Calculated properties

| Formula | Space group | Method | Remark | Result |
|---|---|---|---|---|
| PbRb2F2Cl2 | I4/mmm | r2SCAN+rVV10+SOC | - | cell volume 377.1 Å³; number of atoms in the cell 14; volume per atom 26.93 Å³ |
| Al2CuPt | P-6m2 | DFT-LDA | - | cell volume 55.45 Å³; number of atoms in the cell 4 |
| CrO | P4_2/mmc | CHGNet 0.3.0 (machine-learned potential) | - | cell volume 50.83 Å³; number of atoms in the cell 4 |
| ZnMgRb2H6 | Fm-3m | DFT-LDA | - | cell volume 482.0 Å³; number of formula units Z 4 |
| LaPtIn4 | P4/mmm | r2SCAN meta-GGA | - | cell volume (Z = 2) 288.0 Å³ |
| GaInSc2O6 | R3 | MACE-MPA-0 (machine-learned potential) | - | cell volume (hexagonal axes, 30 atoms) 353.2 Å³; volume per atom 11.77 Å³ |
| Cs3TaO4 | Pnma | r2SCAN meta-GGA | - | cell volume (32 atoms) 801.0 Å³ |
| V2Ca3O6 | R-3c | DFT (PBEsol) | doubtful | cell volume (hexagonal axes, 66 atoms) 752.4 Å³ |
| AlCd3B8 | P6/mmm | r2SCAN meta-GGA | - | cell volume (12 atoms) 126.8 Å³ |
| AgLi3Ge2O6 | P2_1 | SevenNet-0 (machine-learned potential) | - | cell volume (24 atoms) 297.8 Å³ |
| NiZrGeSi | Pmn2_1 | r2SCAN+SOC | - | cell volume (Z = 2) 120.1 Å³ |
| rhombohedral BiAgSe2 | R-3m | HSE06 hybrid DFT | - | cell volume (hexagonal axes, Z = 3) 298.8 Å³ |